{"compound": "Ag3CaSi2", "space_group": "Cmmm", "method": "vdW-DF2", "unit cell volume [Å³]": 255.0, "number of atoms in the cell": 12}